First-principles data

Formula & Symmetry & Functional & Remark & Result \\
\hline
CuNi$_3$Sr$_3$ & Cmcm, orthorhombic & r²SCAN & - & energy above the convex hull 106 meV per atom; cohesive energy 3.27 eV/atom; N(E$_F$) 0.64 per eV per atom; unrenormalized Sommerfeld coefficient γ$_0$ 10.50 mJ/(mol K²); volumetric mass density 5.44 g cm⁻³ \\
Mg2Rh2Ge & Immm & r²SCAN & - & energy above the convex hull 68 meV per atom; cohesive energy 4.17 eV/atom; N(E$_F$) 0.41 per eV per atom; unrenormalized Sommerfeld coefficient γ$_0$ 4.80 mJ/(mol K²); volumetric mass density 6.46 g cm⁻³ \\
AlFeTi & Pnma, orthorhombic & r²SCAN & - & energy above the convex hull 71 meV per atom; cohesive energy 4.61 eV/atom; N(E$_F$) 0.44 per eV per atom; unrenormalized Sommerfeld coefficient γ$_0$ 3.15 mJ/(mol K²); volumetric mass density 5.11 g cm⁻³ \\
Pd$_6$Nd$_3$Sb$_5$ & Pmmn, orthorhombic & r²SCAN & 4f levels left out & energy above the convex hull 0.0 meV per atom; N(E$_F$) 0.42 per eV per atom; unrenormalized Sommerfeld coefficient γ$_0$ 13.7 mJ/(mol K²); volumetric mass density 9.14 g cm⁻³; heat of formation with spin-orbit effects included -0.946 eV/atom \\
SnHfCu$_2$ & P6$_3$/mmc, hexagonal & r²SCAN & - & energy above the convex hull 0.0 meV per atom; cohesive energy 4.57 eV/atom; N(E$_F$) 0.20 per eV per atom; unrenormalized Sommerfeld coefficient γ$_0$ 1.88 mJ/(mol K²); volumetric mass density 10.63 g cm⁻³; heat of formation with spin-orbit effects included -0.219 eV/atom \\
HgPd$_6$Th & P4/mmm, tetragonal & r²SCAN & - & energy above the convex hull 0.0 meV per atom; cohesive energy 4.48 eV/atom; N(E$_F$) 0.39 per eV per atom; unrenormalized Sommerfeld coefficient γ$_0$ 7.36 mJ/(mol K²); volumetric mass density 12.84 g cm⁻³; heat of formation with spin-orbit effects included -0.619 eV/atom \\
TaFe$_2$Ge & Fm$\bar{3}$m, cubic & r²SCAN & - & energy above the convex hull 108 meV per atom; cohesive energy 5.40 eV/atom; N(E$_F$) 0.26 per eV per atom; unrenormalized Sommerfeld coefficient γ$_0$ 2.48 mJ/(mol K²); volumetric mass density 11.64 g cm⁻³; heat of formation with spin-orbit effects included -0.106 eV/atom \\
SnRh$_4$ZrMg$_2$ & P4/mmm, tetragonal & r²SCAN & - & energy above the convex hull 0.0 meV per atom; cohesive energy 5.04 eV/atom; N(E$_F$) 0.26 per eV per atom; unrenormalized Sommerfeld coefficient γ$_0$ 4.88 mJ/(mol K²); volumetric mass density 8.81 g cm⁻³; heat of formation with spin-orbit effects included -0.772 eV/atom \\
Mn$_2$CuS$_4$ & Fd$\bar{3}$m, cubic & r²SCAN & - & energy above the convex hull 0.0 meV per atom; cohesive energy 3.96 eV/atom; N(E$_F$) 0.37 per eV per atom; unrenormalized Sommerfeld coefficient γ$_0$ 6.16 mJ/(mol K²); volumetric mass density 4.14 g cm⁻³ \\
Zn$_6$Pd$_5$Rh & Cmmm, orthorhombic & r²SCAN & - & energy above the convex hull 1 meV per atom; cohesive energy 3.49 eV/atom; N(E$_F$) 0.27 per eV per atom; unrenormalized Sommerfeld coefficient γ$_0$ 7.7 mJ/(mol K²); volumetric mass density 10.32 g cm⁻³ \\
BiEu$_2$Ca$_2$AsO & I4mm, tetragonal & r²SCAN+rVV10 & - & energy above the convex hull 11 meV per atom; cohesive energy 4.39 eV/atom; N(E$_F$) 0.08 per eV per atom; unrenormalized Sommerfeld coefficient γ$_0$ 1.26 mJ/(mol K²); volumetric mass density 6.35 g cm⁻³; heat of formation with spin-orbit effects included -1.858 eV/atom \\
PdFeTi$_6$ & C2/m, monoclinic & r²SCAN & - & energy above the convex hull 107 meV per atom; cohesive energy 4.73 eV/atom; N(E$_F$) 0.81 per eV per atom; unrenormalized Sommerfeld coefficient γ$_0$ 15.20 mJ/(mol K²); volumetric mass density 5.99 g cm⁻³ \\